Simulation summary

crystal & symmetry & lab value & method & remark & heat of formation [eV per atom] \\
\hline
MgHg3S3Se & R3m & - & WC & doubtful: it includes the strain energy of another functional's geometry & -0.55 \\
CaRh$_2$P$_2$ & I4/mmm, no. 139 & - & revTPSS & - & -0.96 \\
MgAlSi & P4/nmm, no. 129 & - & r2SCAN meta-GGA & - & 0.00 \\
Cs$_2$NaTi$_3$F$_{12}$ & R$\bar{3}$m, no. 166 & - & r2SCAN+U & - & -3.54 \\
YThCo$_3$ & Immm, no. 71 & - & r2SCAN meta-GGA & - & -0.09 \\
sodium molybdate & Fd$\bar{3}$m, no. 227 & formation enthalpy -1465 kJ/mol (298 K) & optB86b-vdW & - & -2.20 \\
CuAg3In4Te8 & Cm & - & SevenNet-0 (machine-learned potential) & - & -0.26 \\
La3RuCu & P-1 & - & r2SCAN meta-GGA & - & -0.20 \\
La$_4$CoGa$_{12}$ & Im$\bar{3}$m, no. 229 & - & r2SCAN meta-GGA & - & -0.52 \\
V$_5$Fe & Cmmm, no. 65 & - & r2SCAN meta-GGA & - & -0.05 \\
V5Ni2Ru & P4/mmm & - & r2SCAN meta-GGA & - & -0.17 \\
TlPuO(AsO4) & C2/c & - & r2SCAN meta-GGA & - & -2.09 \\
Sc2RuZn3 & R-3m & - & r2SCAN meta-GGA & - & -0.47 \\
SrCaAuN & Cmcm, no. 63 & - & r2SCAN meta-GGA & - & -0.87 \\
silver gallium sulfide & P3m1, no. 156 & AgGaS2 (I-42d): formation enthalpy -302.8 kJ/mol (298 K, EMF) & DFT-LDA & doubtful: it includes the strain energy of another functional's geometry & -0.49 \\
β-beryllium oxide & - & BeO (P63mc): formation enthalpy -599 kJ/mol (298 K) & PBEsol+D3 & - & -2.78 \\
Y$_5$P$_4$S & Immm, no. 71 & - & DFT (PBEsol) & - & -1.83 \\
antiperovskite Ti$_3$AlN & - & - & r2SCAN meta-GGA & - & -1.03 \\
MoAl$_2$ & P6$_4$22, no. 181 & - & MACE-MPA-0 (machine-learned potential) & - & -0.22 \\
La2HfO4 & P63/mmc & - & r2SCAN meta-GGA & - & -3.28 \\
Ge2SeS & Cm & - & rVV10 & doubtful: it relaxed to a cell whose proportions differ from the given one's by over 8% & -0.32 \\
TaTi$_2$W$_3$Al$_2$ & C2, no. 5 & - & r2SCAN+rVV10 & doubtful: it includes the strain energy of another functional's geometry & -0.14 \\
MgIn$_3$Ga$_2$ & C2/m, no. 12 & - & r2SCAN meta-GGA & - & -0.01 \\
Ti$_6$Sn$_2$O & I4/mmm, no. 139 & - & r2SCAN meta-GGA & - & -0.89 \\